First-principles data

According to r2SCAN+rVV10, hexagonal WMo₂Te₄Se₂ (No. 187) has an EFG tensor eigenvalue Vzz for Se of -10.6 ×10²¹ V/m² and an EFG asymmetry parameter η at the Se site of 0.00.

At the r2SCAN level, IrCuGa2 (Cmme) shows an EFG tensor eigenvalue Vzz for Cu of 2.13 ×10²¹ V/m², an EFG asymmetry parameter η at the Cu site of 0.96, a magnitude of e²qQ/h at the Cu site of 11.3 MHz and a highest Cu NQR frequency of 6.47 MHz.

At the r2SCAN+rVV10 level, cubic RbNa₃Ca₄Cl₁₂ (No. 204) shows an EFG tensor eigenvalue Vzz for Rb of 0.00 ×10²¹ V/m², an EFG tensor eigenvalue Vzz for Na of 1.69 ×10²¹ V/m², an EFG asymmetry parameter η at the Na site of 0.14, a magnitude of e²qQ/h at the Na site of 4.25 MHz, a highest Na NQR frequency of 2.13 MHz and an EFG tensor eigenvalue Vzz for Ca of 0.05 ×10²¹ V/m².

According to r2SCAN+rVV10, monoclinic In₂Sn₂Te₅ (No. 12) has an EFG tensor eigenvalue Vzz for In of -8.70 ×10²¹ V/m², an EFG asymmetry parameter η at the In site of 0.16, a magnitude of e²qQ/h at the In site of 162 MHz, a highest In NQR frequency of 27.0 MHz, an EFG tensor eigenvalue Vzz for Sn of 2.42 ×10²¹ V/m² and an EFG asymmetry parameter η at the Sn site of 0.34.

At the r2SCAN+rVV10 level, AgBiSBr2 (Cmcm) shows an EFG tensor eigenvalue Vzz for S of -7.94 ×10²¹ V/m², an EFG asymmetry parameter η at the S site of 0.43, a magnitude of e²qQ/h at the S site of 13.3 MHz, a highest S NQR frequency of 6.87 MHz, an EFG tensor eigenvalue Vzz for Br of 11.8 ×10²¹ V/m² and an EFG asymmetry parameter η at the Br site of 0.54.

According to r2SCAN, orthorhombic YPdSn₃ (No. 65) has an EFG tensor eigenvalue Vzz for Y of 1.52 ×10²¹ V/m², an EFG asymmetry parameter η at the Y site of 0.51, an EFG tensor eigenvalue Vzz for Pd of -2.65 ×10²¹ V/m², an EFG asymmetry parameter η at the Pd site of 0.66, a magnitude of e²qQ/h at the Pd site of 42.3 MHz and a highest Pd NQR frequency of 11.8 MHz.

At the r2SCAN level, trigonal Gd₆RuSi₂S₁₄ (No. 143) shows an EFG tensor eigenvalue Vzz for Ru of -0.34 ×10²¹ V/m², an EFG asymmetry parameter η at the Ru site of 0.08, a magnitude of e²qQ/h at the Ru site of 3.80 MHz and a highest Ru NQR frequency of 1.14 MHz.

According to r2SCAN, tetragonal ScPt₉Al₂ (No. 123) has an EFG tensor eigenvalue Vzz for Sc of 0.08 ×10²¹ V/m², an EFG asymmetry parameter η at the Sc site of 0.00, a magnitude of e²qQ/h at the Sc site of 0.414 MHz, a highest Sc NQR frequency of 0.089 MHz, an EFG tensor eigenvalue Vzz for Al of -0.07 ×10²¹ V/m² and an EFG asymmetry parameter η at the Al site of 0.00.

At the r2SCAN level, orthorhombic Sr₂MgAg₃ (No. 69) shows an EFG tensor eigenvalue Vzz for Mg of 1.83 ×10²¹ V/m², an EFG asymmetry parameter η at the Mg site of 0.09, a magnitude of e²qQ/h at the Mg site of 8.82 MHz and a highest Mg NQR frequency of 2.64 MHz.

At the r2SCAN level, monoclinic La₃YCo₂ (No. 12) shows an EFG tensor eigenvalue Vzz for Y of 5.55 ×10²¹ V/m².

According to r2SCAN, tetragonal Ag₄Zn₄In (No. 139) has an EFG tensor eigenvalue Vzz for Ag of -0.43 ×10²¹ V/m², an EFG asymmetry parameter η at the Ag site of 0.56, an EFG tensor eigenvalue Vzz for Zn of -0.87 ×10²¹ V/m², an EFG asymmetry parameter η at the Zn site of 0.29, a magnitude of e²qQ/h at the Zn site of 2.57 MHz and a highest Zn NQR frequency of 0.760 MHz.

At the r2SCAN+rVV10 level, Tl2InGaI4 (P2/m) shows an EFG tensor eigenvalue Vzz for In of 0.55 ×10²¹ V/m², an EFG asymmetry parameter η at the In site of 0.82, a magnitude of e²qQ/h at the In site of 10.2 MHz, a highest In NQR frequency of 1.61 MHz, an EFG tensor eigenvalue Vzz for Ga of 0.188 ×10²¹ V/m² and an EFG asymmetry parameter η at the Ga site of 0.35.

At the r2SCAN level, LaFeAl9 (P63/mmc) shows an EFG tensor eigenvalue Vzz for La of -4.46 ×10²¹ V/m², an EFG asymmetry parameter η at the La site of 0.00, a magnitude of e²qQ/h at the La site of 22.2 MHz, a highest La NQR frequency of 4.76 MHz, an EFG tensor eigenvalue Vzz for Fe of -1.92 ×10²¹ V/m² and an EFG asymmetry parameter η at the Fe site of 0.00.

At the r2SCAN+rVV10 level, monoclinic Ba₆BiAs₂P (No. 14) shows an EFG tensor eigenvalue Vzz for Bi of 33.2 ×10²¹ V/m², an EFG asymmetry parameter η at the Bi site of 0.66, a magnitude of e²qQ/h at the Bi site of 338 MHz, a highest Bi NQR frequency of 54.3 MHz, an EFG tensor eigenvalue Vzz for As of -4.92 ×10²¹ V/m² and an EFG asymmetry parameter η at the As site of 0.76.

At the r2SCAN level, rhombohedral Ta₄Nb₃Co₆ (No. 166) shows an EFG tensor eigenvalue Vzz for Co of -2.20 ×10²¹ V/m², an EFG asymmetry parameter η at the Co site of 0.14, a magnitude of e²qQ/h at the Co site of 22.4 MHz and a highest Co NQR frequency of 4.79 MHz.

According to r2SCAN+U, tetragonal SrCeVO₄ (No. 107) has an EFG tensor eigenvalue Vzz for Sr of -4.93 ×10²¹ V/m², an EFG asymmetry parameter η at the Sr site of 0.08, a magnitude of e²qQ/h at the Sr site of 36.4 MHz, a highest Sr NQR frequency of 6.06 MHz, an EFG tensor eigenvalue Vzz for V of -4.08 ×10²¹ V/m² and an EFG asymmetry parameter η at the V site of 0.05.

According to r2SCAN+U, monoclinic NiIr₂F₈ (No. 12) has an EFG tensor eigenvalue Vzz for Ni of -4.35 ×10²¹ V/m², a magnitude of e²qQ/h at the Ni site of 17.1 MHz and a highest Ni NQR frequency of 8.54 MHz.

At the r2SCAN level, tetragonal MgIr₅Al₄ (No. 123) shows an EFG tensor eigenvalue Vzz for Mg of 0.28 ×10²¹ V/m², an EFG asymmetry parameter η at the Mg site of 0.00, a magnitude of e²qQ/h at the Mg site of 1.33 MHz and a highest Mg NQR frequency of 0.398 MHz.

According to r2SCAN+U, monoclinic Cs₂LaNp₃O₁₂ (No. 12) has an EFG tensor eigenvalue Vzz for Cs of 0.102 ×10²¹ V/m², an EFG asymmetry parameter η at the Cs site of 0.30, a magnitude of e²qQ/h at the Cs site of 0.0085 MHz, a highest Cs NQR frequency of 0.0018 MHz, an EFG tensor eigenvalue Vzz for La of 14.9 ×10²¹ V/m² and an EFG asymmetry parameter η at the La site of 0.11.

At the r2SCAN level, MnSnSb (Fmmm) shows an EFG tensor eigenvalue Vzz for Sb of -12.2 ×10²¹ V/m², an EFG asymmetry parameter η at the Sb site of 0.72, a magnitude of e²qQ/h at the Sb site of 160 MHz and a highest Sb NQR frequency of 44.4 MHz.

At the r2SCAN level, CsNaHfO3 (Cmcm) shows an EFG tensor eigenvalue Vzz for Cs of 15.1 ×10²¹ V/m², an EFG asymmetry parameter η at the Cs site of 0.09, a magnitude of e²qQ/h at the Cs site of 1.26 MHz, a highest Cs NQR frequency of 0.269 MHz, an EFG tensor eigenvalue Vzz for Na of -0.47 ×10²¹ V/m² and an EFG asymmetry parameter η at the Na site of 0.34.

At the r2SCAN level, orthorhombic Sc₃Zn (No. 71) shows an EFG tensor eigenvalue Vzz for Zn of -0.62 ×10²¹ V/m², an EFG asymmetry parameter η at the Zn site of 0.79, a magnitude of e²qQ/h at the Zn site of 1.83 MHz and a highest Zn NQR frequency of 0.501 MHz.

According to r2SCAN, trigonal CaRhTeO₆ (No. 149) has an EFG tensor eigenvalue Vzz for Ca of -1.48 ×10²¹ V/m², an EFG asymmetry parameter η at the Ca site of 0.18, a magnitude of e²qQ/h at the Ca site of 1.46 MHz, a highest Ca NQR frequency of 0.311 MHz, an EFG tensor eigenvalue Vzz for Rh of -17.5 ×10²¹ V/m² and an EFG asymmetry parameter η at the Rh site of 0.07.

According to r2SCAN, tetragonal BaMgSn₃ (No. 107) has an EFG tensor eigenvalue Vzz for Ba of -1.58 ×10²¹ V/m², an EFG asymmetry parameter η at the Ba site of 0.00, a magnitude of e²qQ/h at the Ba site of 9.02 MHz, a highest Ba NQR frequency of 4.51 MHz, an EFG tensor eigenvalue Vzz for Mg of -0.29 ×10²¹ V/m² and an EFG asymmetry parameter η at the Mg site of 0.00.

According to r2SCAN, ZrMo2O8 (P-3m1) has an EFG tensor eigenvalue Vzz for Zr of 0.80 ×10²¹ V/m², an EFG asymmetry parameter η at the Zr site of 0.01, a magnitude of e²qQ/h at the Zr site of 3.39 MHz, a highest Zr NQR frequency of 1.02 MHz, an EFG tensor eigenvalue Vzz for Mo of -0.62 ×10²¹ V/m² and an EFG asymmetry parameter η at the Mo site of 0.01.

According to r2SCAN, AgRhO2 (P63/mmc) has an EFG tensor eigenvalue Vzz for Ag of -16.4 ×10²¹ V/m², an EFG asymmetry parameter η at the Ag site of 0.00, an EFG tensor eigenvalue Vzz for Rh of 1.04 ×10²¹ V/m², an EFG asymmetry parameter η at the Rh site of 0.00, an EFG tensor eigenvalue Vzz for O of 1.25 ×10²¹ V/m² and an EFG asymmetry parameter η at the O site of 0.00.

At the r2SCAN level, orthorhombic RuCuZnAl (No. 47) shows an EFG tensor eigenvalue Vzz for Al of 2.38 ×10²¹ V/m², an EFG asymmetry parameter η at the Al site of 0.75, a magnitude of e²qQ/h at the Al site of 8.44 MHz and a highest Al NQR frequency of 2.33 MHz.

According to r2SCAN, rhombohedral Mg₄ZnTa₃N₈ (No. 166) has an EFG tensor eigenvalue Vzz for Zn of 0.70 ×10²¹ V/m², an EFG asymmetry parameter η at the Zn site of 0.00, a magnitude of e²qQ/h at the Zn site of 2.06 MHz, a highest Zn NQR frequency of 0.617 MHz, an EFG tensor eigenvalue Vzz for Ta of 10.1 ×10²¹ V/m² and an EFG asymmetry parameter η at the Ta site of 0.48.

According to r2SCAN+rVV10, monoclinic HgIn₂ICl (No. 12) has an EFG tensor eigenvalue Vzz for I of -14.2 ×10²¹ V/m², an EFG asymmetry parameter η at the I site of 0.90, a magnitude of e²qQ/h at the I site of 236 MHz, a highest I NQR frequency of 63.4 MHz, an EFG tensor eigenvalue Vzz for Cl of 0.95 ×10²¹ V/m² and an EFG asymmetry parameter η at the Cl site of 0.05.

According to r2SCAN+rVV10, rhombohedral Y₈Pt₃Te₄S (No. 166) has an EFG tensor eigenvalue Vzz for S of 1.00 ×10²¹ V/m², an EFG asymmetry parameter η at the S site of 0.00, a magnitude of e²qQ/h at the S site of 1.67 MHz and a highest S NQR frequency of 0.835 MHz.

According to r2SCAN, cubic Rb₂KRhF₆ (No. 225) has an EFG tensor eigenvalue Vzz for Rb of 0.00 ×10²¹ V/m², an EFG tensor eigenvalue Vzz for K of 0.00 ×10²¹ V/m², an EFG tensor eigenvalue Vzz for Rh of 0.00 ×10²¹ V/m², an EFG tensor eigenvalue Vzz for F of 13.1 ×10²¹ V/m² and an EFG asymmetry parameter η at the F site of 0.00.

According to r2SCAN, Tl2VSe2F (P21/m) has an EFG tensor eigenvalue Vzz for V of 2.49 ×10²¹ V/m², an EFG asymmetry parameter η at the V site of 0.27, a magnitude of e²qQ/h at the V site of 3.14 MHz, a highest V NQR frequency of 0.667 MHz, an EFG tensor eigenvalue Vzz for F of 1.46 ×10²¹ V/m² and an EFG asymmetry parameter η at the F site of 0.41.